Calculated properties

| Crystal | Symmetry | System | Method | Result |
|---|---|---|---|---|
| C2MoTi | R-3m | (10-14) surface plane | r2SCAN meta-GGA | surface energy 1.43 J/m2 |
| EuPb | P4/mmm | - | r2SCAN meta-GGA | largest spin moment within a sphere 6.97 μB |